First-principles data

| crystal | symmetry | system | theory | remark | result |
|---|---|---|---|---|---|
| ThHf(CN₂)N₂ | Cmcm, #63 | - | DFT (r2SCAN) | - | formation energy -1.33 eV per atom |
| Co₄Be₃B | Im3̄m, #229 | - | DFT (r2SCAN) | - | density 6.99 g/cm³; cohesive energy 4.76 eV/atom; states at Fermi level 0.70 per eV per atom |
| InBP₂ | R3m, #160 | - | DFT-PBEsol | - | calculated band gap 0.00 eV |
| RbLi₂AsS₄ | I4̄2m, #121 | - | DFT (r2SCAN) | - | electronic permittivity by r2SCAN 3.98 |
| LiAg₂CoF₆ | Fm3̄m, #225 | without spin polarization | r2SCAN+U | - | calculated band gap 2.64 eV |
| Rb3RhH6 | Fm-3m | - | hybrid DFT (HSE06) | - | calculated least direct gap 4.56 eV |
| Li₂ZnAl₂O₅ | P2₁, #4 | - | DFT (r2SCAN) | - | lowest optical vibration at Γ 130 cm⁻¹; highest vibration at Γ, with the longitudinal shift 912 cm⁻¹ |
| Si₃C | P4̄m2, #115 | - | Tersoff (force field) | doubtful: the cell and its end members may not have kept one structure | energy of mixing from Si and C in the Fd-3m structure 155.6 meV/atom |
| KNaBi₂ | P4/mmm, #123 | - | r2SCAN+rVV10 | - | magnetic moment 0.00 μB per atom |
| Mg₃STe₂ | I4̄m2, #119 | - | DFT (LDA) | doubtful: it includes the strain energy of another functional's geometry | formation energy -1.03 eV per atom |
| BaTl₂Se | P4/mmm, #123 | without spin polarization | r2SCAN+rVV10 | - | volume 32.5 Å³ per atom |
| Ba₅HgGe₂ | I4/mcm, #140 | - | DFT (r2SCAN) | - | density 5.29 g/cm³; cohesive energy 2.86 eV/atom |